Computed values

At the r2SCAN+rVV10 level, a-SnGaMgOx (Sn:Ga:Mg = 52:29:19) (remark: a learned potential made the glass) shows a harmonic phonon specific heat at 100 K of 0.174 J g⁻¹ K⁻¹, a harmonic phonon specific heat at 150 K of 0.267 J g⁻¹ K⁻¹, a harmonic phonon specific heat at 200 K of 0.341 J g⁻¹ K⁻¹, a harmonic phonon specific heat at 250 K of 0.397 J g⁻¹ K⁻¹, a harmonic phonon specific heat at 300 K of 0.438 J g⁻¹ K⁻¹ and a harmonic phonon specific heat at 400 K of 0.491 J g⁻¹ K⁻¹. According to r2SCAN+rVV10, amorphous Si56Zr23B21 oxide (remark: a learned potential made the glass) has a harmonic phonon specific heat at 500 K of 0.824 J g⁻¹ K⁻¹ and a harmonic phonon specific heat at 600 K of 0.876 J g⁻¹ K⁻¹. According to r2SCAN+rVV10, a-B–C–N (29 at.% B, 65 at.% C and 6 at.% N, mass density 2.743 g cm⁻³) (remark: a learned potential made the glass) has a harmonic phonon specific heat at 500 K of 1.36 J g⁻¹ K⁻¹ and a harmonic phonon specific heat at 600 K of 1.53 J g⁻¹ K⁻¹. According to r2SCAN+rVV10, amorphous C51H49 at 1.536 g/cm³ (remark: a learned potential made the glass) has a harmonic phonon specific heat at 100 K of 0.339 J g⁻¹ K⁻¹, a harmonic phonon specific heat at 150 K of 0.546 J g⁻¹ K⁻¹, a harmonic phonon specific heat at 200 K of 0.746 J g⁻¹ K⁻¹, a harmonic phonon specific heat at 250 K of 0.948 J g⁻¹ K⁻¹, a harmonic phonon specific heat at 300 K of 1.15 J g⁻¹ K⁻¹ and a harmonic phonon specific heat at 400 K of 1.54 J g⁻¹ K⁻¹. At the r2SCAN+rVV10 level, amorphous N55Si45 at 2.714 g/cm³ (remark: a learned potential made the glass) shows a harmonic phonon specific heat at 500 K of 0.969 J g⁻¹ K⁻¹ and a harmonic phonon specific heat at 600 K of 1.03 J g⁻¹ K⁻¹. According to r2SCAN+rVV10, a-Ge–Se–S (31 at.% Ge, 19 at.% Se and 50 at.% S) (remark: a learned potential made the glass) has a harmonic phonon specific heat at 500 K of 0.447 J g⁻¹ K⁻¹ and a harmonic phonon specific heat at 600 K of 0.452 J g⁻¹ K⁻¹. At the r2SCAN+rVV10 level, a-SiKPOx (Si:K:P = 55:30:15) (remark: a learned potential made the glass) shows a harmonic phonon specific heat at 500 K of 0.916 J g⁻¹ K⁻¹ and a harmonic phonon specific heat at 600 K of 0.968 J g⁻¹ K⁻¹. At the r2SCAN level, amorphous Co–Hf–Nb–Si alloy (60 at.% Co, 19 at.% Hf, 16 at.% Nb and 5 at.% Si) (remark: a learned potential made the glass) shows a harmonic phonon specific heat at 100 K of 0.179 J g⁻¹ K⁻¹, a harmonic phonon specific heat at 150 K of 0.228 J g⁻¹ K⁻¹, a harmonic phonon specific heat at 200 K of 0.252 J g⁻¹ K⁻¹, a harmonic phonon specific heat at 250 K of 0.265 J g⁻¹ K⁻¹, a harmonic phonon specific heat at 300 K of 0.273 J g⁻¹ K⁻¹ and a harmonic phonon specific heat at 400 K of 0.281 J g⁻¹ K⁻¹. According to r2SCAN, amorphous Fe–Cu–Si–B–P–C alloy (84.7 at.% Fe, 0.7 at.% Cu, 2.8 at.% Si, 7.8 at.% B, 3.8 at.% P and 0.2 at.% C) (remark: a learned potential made the glass) has a harmonic phonon specific heat at 500 K of 0.473 J g⁻¹ K⁻¹ and a harmonic phonon specific heat at 600 K of 0.479 J g⁻¹ K⁻¹. According to r2SCAN+rVV10, amorphous indium magnesium oxide (Mg/(In+Mg) = 0.15) (remark: a learned potential made the glass) has a harmonic phonon specific heat at 100 K of 0.170 J g⁻¹ K⁻¹, a harmonic phonon specific heat at 150 K of 0.251 J g⁻¹ K⁻¹, a harmonic phonon specific heat at 200 K of 0.312 J g⁻¹ K⁻¹, a harmonic phonon specific heat at 250 K of 0.355 J g⁻¹ K⁻¹, a harmonic phonon specific heat at 300 K of 0.386 J g⁻¹ K⁻¹ and a harmonic phonon specific heat at 400 K of 0.424 J g⁻¹ K⁻¹. At the r2SCAN+rVV10 level, a-As–Te (33 at.% As and 67 at.% Te) (remark: a learned potential made the glass) shows a harmonic phonon specific heat at 100 K of 0.181 J g⁻¹ K⁻¹, a harmonic phonon specific heat at 150 K of 0.203 J g⁻¹ K⁻¹, a harmonic phonon specific heat at 200 K of 0.212 J g⁻¹ K⁻¹, a harmonic phonon specific heat at 250 K of 0.217 J g⁻¹ K⁻¹, a harmonic phonon specific heat at 300 K of 0.220 J g⁻¹ K⁻¹ and a harmonic phonon specific heat at 400 K of 0.222 J g⁻¹ K⁻¹. According to r2SCAN+rVV10, a-Na2O-K2O-BaO-P2O5 (18.4 mol% BaO, 16.2 mol% K2O and 14.7 mol% Na2O, balance P2O5) (remark: a learned potential made the glass) has a harmonic phonon specific heat at 500 K of 0.795 J g⁻¹ K⁻¹ and a harmonic phonon specific heat at 600 K of 0.836 J g⁻¹ K⁻¹. At the r2SCAN+rVV10 level, a-GeTiSiTaOx (Ge:Ti:Si:Ta = 33:27:24:16) (remark: a learned potential made the glass) shows a harmonic phonon specific heat at 500 K of 0.611 J g⁻¹ K⁻¹ and a harmonic phonon specific heat at 600 K of 0.640 J g⁻¹ K⁻¹. According to r2SCAN+rVV10, a-SiBaPOx (Si:Ba:P = 50:25:25) (remark: a learned potential made the glass) has a harmonic phonon specific heat at 100 K of 0.234 J g⁻¹ K⁻¹, a harmonic phonon specific heat at 150 K of 0.332 J g⁻¹ K⁻¹, a harmonic phonon specific heat at 200 K of 0.411 J g⁻¹ K⁻¹, a harmonic phonon specific heat at 250 K of 0.476 J g⁻¹ K⁻¹, a harmonic phonon specific heat at 300 K of 0.531 J g⁻¹ K⁻¹ and a harmonic phonon specific heat at 400 K of 0.614 J g⁻¹ K⁻¹. According to r2SCAN+rVV10, a-NbTiAlSiOx (Nb:Ti:Al:Si = 62:20:11:7) (remark: a learned potential made the glass) has a harmonic phonon specific heat at 100 K of 0.209 J g⁻¹ K⁻¹, a harmonic phonon specific heat at 150 K of 0.324 J g⁻¹ K⁻¹, a harmonic phonon specific heat at 200 K of 0.416 J g⁻¹ K⁻¹, a harmonic phonon specific heat at 250 K of 0.486 J g⁻¹ K⁻¹, a harmonic phonon specific heat at 300 K of 0.539 J g⁻¹ K⁻¹ and a harmonic phonon specific heat at 400 K of 0.610 J g⁻¹ K⁻¹. According to r2SCAN+rVV10, a-Si-Y-La-O-N (cation ratio Si:Y:La = 71:20:9, N/(N+O) = 0.32) (remark: a learned potential made the glass) has a harmonic phonon specific heat at 100 K of 0.201 J g⁻¹ K⁻¹, a harmonic phonon specific heat at 150 K of 0.313 J g⁻¹ K⁻¹, a harmonic phonon specific heat at 200 K of 0.407 J g⁻¹ K⁻¹, a harmonic phonon specific heat at 250 K of 0.485 J g⁻¹ K⁻¹, a harmonic phonon specific heat at 300 K of 0.549 J g⁻¹ K⁻¹ and a harmonic phonon specific heat at 400 K of 0.642 J g⁻¹ K⁻¹. At the r2SCAN+rVV10 level, a-Ga–Sb–Se (17 at.% Ga, 23 at.% Sb and 60 at.% Se) (remark: a learned potential made the glass) shows a harmonic phonon specific heat at 100 K of 0.207 J g⁻¹ K⁻¹, a harmonic phonon specific heat at 150 K of 0.243 J g⁻¹ K⁻¹, a harmonic phonon specific heat at 200 K of 0.260 J g⁻¹ K⁻¹, a harmonic phonon specific heat at 250 K of 0.269 J g⁻¹ K⁻¹, a harmonic phonon specific heat at 300 K of 0.274 J g⁻¹ K⁻¹ and a harmonic phonon specific heat at 400 K of 0.279 J g⁻¹ K⁻¹. According to r2SCAN, amorphous Co–Hf–Mo alloy (79 at.% Co, 15 at.% Hf and 6 at.% Mo) (remark: a learned potential made the glass) has a harmonic phonon specific heat at 100 K of 0.188 J g⁻¹ K⁻¹, a harmonic phonon specific heat at 150 K of 0.243 J g⁻¹ K⁻¹, a harmonic phonon specific heat at 200 K of 0.270 J g⁻¹ K⁻¹, a harmonic phonon specific heat at 250 K of 0.285 J g⁻¹ K⁻¹, a harmonic phonon specific heat at 300 K of 0.293 J g⁻¹ K⁻¹ and a harmonic phonon specific heat at 400 K of 0.302 J g⁻¹ K⁻¹. At the r2SCAN+rVV10 level, amorphous Sn57In35Zn8 oxide (remark: a learned potential made the glass) shows a harmonic phonon specific heat at 100 K of 0.163 J g⁻¹ K⁻¹, a harmonic phonon specific heat at 150 K of 0.239 J g⁻¹ K⁻¹, a harmonic phonon specific heat at 200 K of 0.298 J g⁻¹ K⁻¹, a harmonic phonon specific heat at 250 K of 0.342 J g⁻¹ K⁻¹, a harmonic phonon specific heat at 300 K of 0.373 J g⁻¹ K⁻¹ and a harmonic phonon specific heat at 400 K of 0.414 J g⁻¹ K⁻¹. At the r2SCAN+rVV10 level, a-SnZnMgGaOx (Sn:Zn:Mg:Ga = 31:30:24:15) (remark: a learned potential made the glass) shows a harmonic phonon specific heat at 500 K of 0.563 J g⁻¹ K⁻¹ and a harmonic phonon specific heat at 600 K of 0.581 J g⁻¹ K⁻¹. According to r2SCAN+rVV10, a-As–Te–Se–S (30 at.% As, 26 at.% Te, 20 at.% Se and 24 at.% S) (remark: a learned potential made the glass) has a harmonic phonon specific heat at 100 K of 0.217 J g⁻¹ K⁻¹, a harmonic phonon specific heat at 150 K of 0.257 J g⁻¹ K⁻¹, a harmonic phonon specific heat at 200 K of 0.278 J g⁻¹ K⁻¹, a harmonic phonon specific heat at 250 K of 0.290 J g⁻¹ K⁻¹, a harmonic phonon specific heat at 300 K of 0.297 J g⁻¹ K⁻¹ and a harmonic phonon specific heat at 400 K of 0.305 J g⁻¹ K⁻¹. At the r2SCAN+rVV10 level, amorphous Al41Mg27Hf18Si14 oxide (remark: a learned potential made the glass) shows a harmonic phonon specific heat at 500 K of 0.684 J g⁻¹ K⁻¹ and a harmonic phonon specific heat at 600 K of 0.716 J g⁻¹ K⁻¹. According to r2SCAN+rVV10, amorphous Sn66Zn29Si5 oxide (remark: a learned potential made the glass) has a harmonic phonon specific heat at 100 K of 0.173 J g⁻¹ K⁻¹, a harmonic phonon specific heat at 150 K of 0.256 J g⁻¹ K⁻¹, a harmonic phonon specific heat at 200 K of 0.320 J g⁻¹ K⁻¹, a harmonic phonon specific heat at 250 K of 0.369 J g⁻¹ K⁻¹, a harmonic phonon specific heat at 300 K of 0.405 J g⁻¹ K⁻¹ and a harmonic phonon specific heat at 400 K of 0.451 J g⁻¹ K⁻¹. At the r2SCAN+rVV10 level, amorphous Sn65In25Ga10 oxide (remark: a learned potential made the glass) shows a harmonic phonon specific heat at 500 K of 0.444 J g⁻¹ K⁻¹ and a harmonic phonon specific heat at 600 K of 0.458 J g⁻¹ K⁻¹.